AgAuZn2 (space group Fm-3m)
functional: r²SCAN
net moment per formula unit: 0.00 μB

Cu15AuB16S32 (space group P-4)
functional: r2SCANh
magnetic moment: 0.00 μB per formula unit

Sr3V2O3S4 (space group P6_3, no. 173)
functional: r²SCAN
net magnetic moment: 2.00 μB/formula unit

LiZnSb (space group F-43m)
functional: HSE06+D3
magnetic moment per formula unit: 0.00 μB

Ba4V2Se5S3 (space group P1, no. 1)
functional: GGA-PBEsol
remark: another spin order may be lower
net magnetic moment: 2.00 μB per formula unit

VCo2Pb (space group Fm-3m, no. 225)
functional: PBEsol+SOC
remark: another spin order may be lower
M_tot per f.u.: 2.95 μB

LiBeAlF6 (space group P1)
functional: r²SCAN
total spin moment per formula unit: 0.00 μB

ScTc (space group Pmma, no. 51)
functional: r²SCAN
M_tot: 0.00 μB per formula unit